Computed values

At the r²SCAN level, Lu1 O8 Rb1 S2 (P2/c) shows an energy above hull (E_hull) of 0.0 meV per atom, a cohesive energy per atom of 5.06 eV atom⁻¹ and a ρ_calc of 4.45 g/cm^3.
According to r2SCAN+U, Ce1 Co1 Li2 O4 (I-42m) has an energy above hull (E_hull) of 82 meV per atom and a ρ_calc of 5.25 g/cm^3.
At the r²SCAN level, F9 Hg1 Li2 Rb3 (P-3m1) shows an energy above hull (E_hull) of 23 meV per atom, a cohesive energy per atom of 3.33 eV atom⁻¹, a ρ_calc of 4.67 g/cm^3 and a DFT+SOC formation energy of -2.420 eV atom⁻¹.
At the r²SCAN level, Ir1 O6 Pd1 Sr2 (C2/m) shows an energy above hull (E_hull) of 29 meV per atom, a cohesive energy per atom of 4.94 eV atom⁻¹, a ρ_calc of 7.00 g/cm^3 and a DFT+SOC formation energy of -1.765 eV atom⁻¹.
At the r2SCAN+rVV10 level, NaAgPtBr6 (P-31c) shows an energy above hull (E_hull) of 45 meV per atom, a cohesive energy per atom of 2.81 eV atom⁻¹, a ρ_calc of 5.56 g/cm^3 and a DFT+SOC formation energy of -0.662 eV atom⁻¹.
According to r2SCAN+rVV10, Al1 Bi2 K2 Li1 (Ibam) has an energy above hull (E_hull) of 0.0 meV per atom, a cohesive energy per atom of 2.58 eV atom⁻¹, a ρ_calc of 4.70 g/cm^3 and a DFT+SOC formation energy of -0.510 eV atom⁻¹.
At the r2SCAN+rVV10 level, Ba1 Pd1 Se2 (Cmcm) shows an energy above hull (E_hull) of 32 meV per atom, a cohesive energy per atom of 4.37 eV atom⁻¹ and a ρ_calc of 5.94 g/cm^3.
According to r²SCAN, Ga1 Pd2 Sb1 Zr2 (I-42d) has an energy above hull (E_hull) of 0.0 meV per atom, a cohesive energy per atom of 5.02 eV atom⁻¹, a ρ_calc of 7.94 g/cm^3 and a DFT+SOC formation energy of -0.854 eV atom⁻¹.
At the r²SCAN level, Fr3Rh2H9 (P63/mmc) shows an energy above hull (E_hull) of 0.0 meV per atom, a ρ_calc of 5.30 g/cm^3 and a DFT+SOC formation energy of -0.319 eV atom⁻¹.
At the r2SCAN+U level, Bi6 O16 P2 V1 (C2) shows an energy above hull (E_hull) of 0.0 meV per atom, a ρ_calc of 7.95 g/cm^3 and a DFT+SOC formation energy of -1.817 eV atom⁻¹.
According to r2SCAN+rVV10, As1 Ba1 S2 (C2) has an energy above hull (E_hull) of 70 meV per atom, a cohesive energy per atom of 4.18 eV atom⁻¹ and a ρ_calc of 4.15 g/cm^3.
At the r2SCAN+rVV10 level, C10H20O2 (P21) shows an energy above hull (E_hull) of 84 meV per atom, a cohesive energy per atom of 4.32 eV atom⁻¹ and a ρ_calc of 1.17 g/cm^3.